At the r²SCAN level, the (10-12) facet of chromium titanium aluminum carbide (space group P6_3/mmc) (Cr-terminated, with a half layer of Al2C2, Cr, C and 2 Ti beneath) shows a sphere-integrated magnetisation of the outermost chromium atoms of 2.25 Bohr magnetons. At the r²SCAN+U level, the (100) facet of Na3CoO3 (space group P-1) (Na-terminated, with Na and 2 O beneath) shows a sphere-integrated magnetisation of the outermost cobalt atoms of 2.75 Bohr magnetons.